Mg₂FeSbO₆ (P2₁/m) was studied in r2SCAN+U shifted to the HSE06 gap, where its refractive index at 589 nm (at 25° from a) equals 2.00, its refractive index at 589 nm (at 26° from c) equals 2.03 and its refractive index at 589 nm (along b) equals 2.08.

Cs2K4Be2O5 (C2/m) was studied in r2SCAN shifted to the HSE06 gap, where its refractive index at 589 nm (along b) equals 1.74, its refractive index at 589 nm (at 36° from c) equals 1.74 and its refractive index at 589 nm (at 31° from a) equals 1.77.

Within r2SCAN+rVV10 shifted to the HSE06 gap, Tl2MnNp2Se6 (C2/m) is found to have a refractive index at 589 nm (at 45° from b) of 2.95, a refractive index at 589 nm (at 28° from c) of 3.09 and a refractive index at 589 nm (another way at 45° from b) of 3.23.

Within r2SCAN+rVV10 shifted to the HSE06 gap, C₁₀H₁₉NO₆ (P1) is found to have a refractive index at 589 nm (at 40° from a) of 1.60, a refractive index at 589 nm (at 8° from c) of 1.61 and a refractive index at 589 nm (at 24° from b) of 1.63.

TlNpSnBr₆ (P3̄1c) was studied in r2SCAN+rVV10 shifted to the HSE06 gap, where its refractive index at 589 nm (across c) equals 2.03 and its refractive index at 589 nm (along c) equals 2.01.

Within r2SCAN+rVV10 shifted to the HSE06 gap, Li₂AgIBr₂ (Cmc2₁) is found to have a refractive index at 589 nm (along a) of 1.87, a refractive index at 589 nm (along b) of 1.89 and a refractive index at 589 nm (along c) of 1.90.

Within r2SCAN+rVV10 shifted to the HSE06 gap, C₁₈H₁₂ClCu₂N₄O₂ (Ama2) is found to have a refractive index at 589 nm (along a) of 2.12, a refractive index at 589 nm (along b) of 1.69 and a refractive index at 589 nm (along c) of 2.17.

RbBiOsO₆ (P312) was studied in r2SCAN shifted to the HSE06 gap, where its refractive index at 589 nm (across c) equals 0.44 and its refractive index at 589 nm (along c) equals 2.37.

Within r2SCAN shifted to the HSE06 gap, Rb2KGa3F12 (R-3m) is found to have a refractive index at 589 nm (across c) of 1.42 and a refractive index at 589 nm (along c) of 1.43.

Within r2SCAN+rVV10 shifted to the HSE06 gap, RaSnF₄ (P4/nmm) is found to have a refractive index at 589 nm (across c) of 1.84 and a refractive index at 589 nm (along c) of 1.75.

MgTa2S4 (Imm2) was studied in r2SCAN shifted to the HSE06 gap, where its refractive index at 589 nm (along a) equals 5.57, its refractive index at 589 nm (along b) equals 3.34 and its refractive index at 589 nm (along c) equals 4.65.

AgNiF3 (R-3) was studied in r2SCAN+U shifted to the HSE06 gap, where its refractive index at 589 nm (across c) equals 1.65 and its refractive index at 589 nm (along c) equals 1.64.

barium monouranate (Pbcm) was studied in r2SCAN shifted to the HSE06 gap, where its refractive index at 589 nm (along a) equals 2.09, its refractive index at 589 nm (along b) equals 2.05 and its refractive index at 589 nm (along c) equals 2.06.

Li2CaPbCl6 (R3) was studied in r2SCAN shifted to the HSE06 gap, where its refractive index at 589 nm (across c) equals 1.87 and its refractive index at 589 nm (along c) equals 1.84.

AgZnGaTe3 (Cm) was studied in r2SCAN+rVV10 shifted to the HSE06 gap, where its refractive index at 589 nm (along b) equals 3.01, its refractive index at 589 nm (at 54° from a) equals 3.44 and its refractive index at 589 nm (at 29° from c) equals 3.52.

Within r2SCAN+rVV10 shifted to the HSE06 gap, C₁₂H₁₂CuN₂O₆S (C2/c) is found to have a refractive index at 589 nm (perpendicular to the ab plane) of 1.54, a refractive index at 589 nm (along b) of 1.88 and a refractive index at 589 nm (along a) of 2.00.